Formula & Case & Functional & Remark & Interlayer binding energy of the bilayer [J/m²] \\
\hline
CdCl₂ & sheet, two layers, parallel, Cl over Cd & DFT-LDA & - & 0.115 \\
InGaSSe & sheet, two layers, turned 180°, Se over a hollow & PBE+D3(BJ) & - & 0.296 \\
MoS₂ & sheet, two layers, parallel, S over S & PBE+D3(BJ) & - & 0.332 \\
MoSe2 & sheet, two layers, turned 180°, Se over a hollow & PET-OMAD-S+D3(BJ) (machine-learned potential) & - & 0.823 \\
InGaS₂ & sheet, two layers, parallel, S over Ga & PET-OMAD-S+D3(BJ) (machine-learned potential) & - & 0.438 \\
InGaTe₂ & sheet, two layers, turned 180°, Te over Te & PBE+D3(BJ) & - & 0.183 \\
GeC & sheet, two layers, parallel, C over C & rev-vdW-DF2 & - & 0.185 \\
SnS₂ & sheet, two layers, turned 180°, S over Sn & PET-OMAD-S+D3(BJ) (machine-learned potential) & - & 0.464 \\
ZrAsBr & sheet, two layers, turned 180°, As over Br & PBE+D3(BJ) & - & 0.267 \\
InGaSeTe & sheet, two layers, parallel, Se over Te & SevenNet-0+D3(BJ) (machine-learned potential) & - & 0.221 \\
Sb2SeTe2 & sheet, two layers, parallel, Te over Te & PBE+D3(BJ) & - & 0.451 \\
TiSe₂ & sheet, two layers, parallel, Se over Ti & PET-OMat-S+D3(BJ) (machine-learned potential) & - & 0.453 \\
GaS & sheet, two layers, turned 180°, S over a hollow & optB88-vdW & - & 0.378 \\
ScBiSe2Te & sheet, two layers, turned 180°, Te over Bi & PET-OMAD-S+D3(BJ) (machine-learned potential) & - & 0.679 \\
BSb & sheet, two layers, turned 180°, Sb over a hollow & rev-vdW-DF2 & doubtful & 1.239 \\
MoSSe & sheet, two layers, turned 180°, S over Se & rev-vdW-DF2 & - & 0.239 \\